Within r2SCAN+rVV10, a W (100) [Im3̄m]/B₄C (010) [Cm] junction (remark: this method failed a lab check: work of separation) is found to have a work of separation of 5.94 J/m².
KAgF₄ (I4/mcm, #140) was studied in HSE06, where its calculated minimum direct band gap equals 3.98 eV and its calculated band gap in the presence of spin-orbit coupling equals 3.84 eV.
LaPdTe (P6̄m2, #187) was studied in GGA-PBEsol, where its compression modulus equals 89 GPa.
La₃YSb₂ (Immm, #71) was studied in r2SCAN+rVV10, where its lanthanum 5d density of states at the Fermi energy per eV per lanthanum atom equals 1.09, its lanthanum 4f density of states at the Fermi energy per eV per lanthanum atom equals 0.092, its yttrium 4d density of states at the Fermi energy per eV per yttrium atom equals 1.00, its antimony 5s density of states at the Fermi energy per eV per antimony atom equals 0.011 and its antimony 5p density of states at the Fermi energy per eV per antimony atom equals 0.080.
Cs₃Rb₄NaCl₈ (R3̄m, #166) was studied in r2SCAN+rVV10, where its E_hull equals 59 meV atom⁻¹, its atomization energy per atom equals 3.31 eV atom⁻¹ and its density equals 3.01 g/cm^3.
Within r²SCAN, La₄Ni₆Pt₂SiGe₇ (I4̄2m, #121) is found to have a mean density of states in a window of roughly ±0.4 eV centred on EF of 0.572 states/eV per atom, a G_VRH of 48.26 GPa, a Young's modulus (Voigt–Reuss–Hill average) of 128.3 GPa, an elastic constant C11 of 150.8 GPa, an elastic constant C12 of 112.8 GPa and an elastic constant C13 of 104.6 GPa.
TaNb2W4Cu (R-3m) was studied in BLYP, where its mean density of states in a window of roughly ±0.2 eV centred on EF equals 0.560 states/eV per atom.
Within r2SCAN+rVV10, C₁₂H₁₄CdN₄O₇S (Cc, #9) is found to have an electric field gradient (EFG) Vzz at cadmium nuclei of -7.17 ×10²¹ V/m², a (Vxx − Vyy)/Vzz at the Cd site of 0.41, an electric field gradient (EFG) Vzz at sulfur nuclei of -22.1 ×10²¹ V/m², a (Vxx − Vyy)/Vzz at the S site of 0.70, an unsigned quadrupole coupling constant (QCC) of S of 37.2 MHz and a highest nuclear quadrupole resonance frequency of sulfur of 20.0 MHz.
Within r²SCAN, KNOF₂ (Pnma, #62) is found to have a shear modulus of elasticity of 8.8 GPa, an E of 22.9 GPa, a lateral contraction ratio ν of 0.30, a density of 2.27 g/cm^3, an incompressibility K of 17.8 GPa and a universal anisotropy index A^U of 0.84.
Within r²SCAN, Y₂HfAu₆ (C2/m, #12) is found to have a ħω_p (intraband, unscreened) of 3.34 eV, a smallest principal Drude plasma energy ħω_p of 2.90 eV, a lowest plasmon energy ħω_pl of 11.41 eV, a solar energy absorption of an opaque layer of 45 %, a T_lum (film thickness 10 nm) of 29 % and a spectral width of the hyperbolic regime of 0.00 eV.
Within HSE06 with spin–orbit coupling, holes in Y2Se3 (Fddd) is found to have an absolute Seebeck coefficient S(T = 600 K) at doping level N = 1e+18 cm⁻³ of 579 uV/K, an absolute Seebeck coefficient S(T = 600 K) at doping level N = 1e+19 cm⁻³ of 382 uV/K, an absolute Seebeck coefficient S(T = 600 K) at doping level N = 1e+20 cm⁻³ of 194 uV/K and an absolute Seebeck coefficient S(T = 600 K) at doping level N = 1e+21 cm⁻³ of 56 uV/K.
CsLiGeF6 (P312) (-1.5% biaxial strain in the (0001) plane) was studied in HSE06, where its minimum optical phonon frequency ω_min at the Γ point (imaginary modes negative) equals 48.91 cm-1.